We ran r2SCAN meta-GGA on Sc2AsTe [No. 194] and found that its single-crystal elastic constant C33 is 142.0 GPa, its single-crystal elastic constant C44 is 67.97 GPa, its Poisson's ratio (Voigt–Reuss–Hill average) is 0.224, its polycrystalline longitudinal sound velocity is 5.352 km/s, its S-wave velocity of the polycrystalline material is 3.191 km/s and its Debye characteristic temperature from elastic data is 370.7 K.